Simulation summary

## Zn$_{4}$P$_{6}$N$_{12}$O in I$\bar{4}$3m, No. 217, indium-for-zinc substitution (InZn), 1 of 8 replaced
DFT (PBEsol) results
cell spin magnetic moment: 1 μB
maximum local spin moment: 0.176 μB

## Ba$_{2}$CN$_{2}$Br$_{2}$ in C2/m, No. 12, tellurium-for-bromine substitution (TeBr), 1 of 8 replaced
rVV10 results
cell spin magnetic moment: 1 μB
maximum local spin moment: 0.353 μB

## Lu$_{2}$Te$_{3}$ (lutetium(III) telluride) in R$\bar{3}$, No. 148, neutral copper interstitial (Cu$_{i}$), 30 atoms/cell
DFT (r2SCAN) results
remark: doubtful
cell spin magnetic moment: 0.115 μB
maximum local spin moment: 0.019 μB

## Ga4Al3As7 in P1, Pb substituting for Al (site 2 of 2), 1 in 6
DFT (LDA) results
remark: doubtful: the moment doesn't fit the electron count, so bands are partly filled on this k-mesh
cell spin magnetic moment: 0.636 μB
maximum local spin moment: 0.058 μB